Calculated properties

## Ba1 La1 O1 (space group P4/nmm)
GGA-PBEsol results
mean specific surface energy of the Wulff polyhedron: 0.47 J m⁻²
flatness of the minimum-surface-energy crystal shape: 1.223
elongation ratio of the Wulff shape: 1
ECS sphericity: 0.92
E_f of a 5 nm nanoparticle: -1.712 eV per atom

## In1 O12 Te6 Ti15 Tl2 (space group P4/mmm)
r²SCAN results
mean specific surface energy of the Wulff polyhedron: 0.31 J m⁻²
fractional area of the dominant set of symmetry-equivalent faces on the Wulff polyhedron: 72 %
flatness of the minimum-surface-energy crystal shape: 5.94
elongation ratio of the Wulff shape: 1
E_f of a 5 nm nanoparticle: -1.982 eV per atom